Compound	Space group	Functional	Result
Nb6NiRh	Pm-3, cubic	r²SCAN	E_hull 33 meV/atom; cohesive energy of the solid 6.28 eV atom⁻¹; total density of states (TDOS) at E_F 0.76 per eV per atom; bare Sommerfeld coefficient 14.32 mJ/(mol K²); ρ 8.95 g cm⁻³
Pt9Sn2Ta	P4/mmm, tetragonal	r²SCAN	E_hull 14 meV/atom; cohesive energy of the solid 5.97 eV atom⁻¹; total density of states (TDOS) at E_F 0.29 per eV per atom; bare Sommerfeld coefficient 8.3 mJ/(mol K²); ρ 18.65 g cm⁻³; DFT+SOC formation energy -0.473 eV atom⁻¹